First-principles data

r2SCAN+rVV10 predicts that Tm2GeTe4 in Pc has a formation energy from the elements of -1.17 eV/atom. PET-OMAD-S (machine-learned potential) gives Ag3Cd in Cmcm a formation energy from the elements of -0.05 eV/atom. r2SCAN gives Be2Co2FeSi in P-3m1 a formation energy from the elements of -0.30 eV/atom. r2SCAN+rVV10 gives Zn4CsSb3 in P4/mmm a formation energy from the elements of -0.23 eV/atom. AM05 predicts that NiLa in P6_3/mmc (remark: doubtful: it includes the strain energy of another functional's geometry) has a formation energy from the elements of -0.21 eV/atom. As measured, NiLa (Cmcm) has a formation enthalpy of -49.6 kJ/mol (298 K, high temperature calorimetry). HSE06 predicts that Ga3In2P3Te2Se in Pmm2 (remark: doubtful: it includes the strain energy of another functional's geometry) has a formation energy from the elements of -0.43 eV/atom. HSE06 predicts that SnPt6Ta in P4/mmm has a formation energy from the elements of -0.69 eV/atom. r2SCAN predicts that CuPd5Mg2 in Pbam has a formation energy from the elements of -0.47 eV/atom. SevenNet-0 (machine-learned potential) gives AgInGa4Te4Se4 in P-42m a formation energy from the elements of -0.43 eV/atom. rev-vdW-DF2 predicts that InZnTiHf in P4mm has a formation energy from the elements of -0.16 eV/atom. r2SCAN predicts that Y5W2C7 in Cmmm has a formation energy from the elements of -0.48 eV/atom. r2SCANh gives Cd7Be8SrSi16As32 in I-4 a formation energy from the elements of -0.22 eV/atom. rev-vdW-DF2 gives SnCd2S3 in C2/m (ordered, space group C2/m) (remark: doubtful: it includes the strain energy of another functional's geometry) a formation energy from the elements of -0.61 eV/atom. r2SCAN+rVV10 gives RuCaLi2Cl8 in P-1 a formation energy from the elements of -1.70 eV/atom. HSE06+D3(BJ) predicts that a 2D sheet of Nb2PtSe6 in C2/m (thickness 1 layer) (remark: doubtful: it includes the strain energy of another functional's geometry) has a formation energy from the elements of -0.62 eV/atom. r2SCAN+D3(BJ) predicts that GeSnS3Te in P3m1 has a formation energy from the elements of -0.24 eV/atom. r2SCAN+rVV10 gives Bi4SnSc5 in I4/m a formation energy from the elements of -0.78 eV/atom. LDA gives Cr2MnMo6W3 in Imm2 (remark: doubtful: it includes the strain energy of another functional's geometry) a formation energy from the elements of 0.08 eV/atom. PET-MAD-S 1.6 (machine-learned potential) gives GaRhIrSc3 in I4/mmm a formation energy from the elements of -0.96 eV/atom. r2SCAN gives La4CaSi3O13 in P6_3 a formation energy from the elements of -3.57 eV/atom. r2SCAN predicts that Cr4Ti2Ge3C3 in C2/c has a formation energy from the elements of -0.34 eV/atom. LDA predicts that TiNbMoAl5 in P4/mmm (remark: doubtful: it includes the strain energy of another functional's geometry) has a formation energy from the elements of -0.28 eV/atom. r2SCAN predicts that TaCuNa2Se4 in Fddd has a formation energy from the elements of -0.93 eV/atom. r2SCAN+rVV10 predicts that Cd2SbAs2Cl in C2/c has a formation energy from the elements of -0.42 eV/atom. r2SCAN+rVV10 predicts that Fe2SeS in P4mm has a formation energy from the elements of -0.46 eV/atom. r2SCAN+rVV10 predicts that C4H4O2 in P2_1 has a formation energy from the elements of -0.31 eV/atom. r2SCAN+rVV10 gives Li2ScPaTe4 in P2/m a formation energy from the elements of -1.19 eV/atom. r2SCAN gives ZnIr2Ru in P4/mmm a formation energy from the elements of -0.12 eV/atom. PBEsol gives CaTiPb2O6 in F-43m a formation energy from the elements of -2.00 eV/atom. PBEsol predicts that Pd2BaSb in R-3m has a formation energy from the elements of -0.74 eV/atom. r2SCAN predicts that Pt7Pd6Y4 in Im-3m has a formation energy from the elements of -0.86 eV/atom. PET-OMat-S (machine-learned potential) predicts that CdThNAs in R-3m has a formation energy from the elements of -1.06 eV/atom.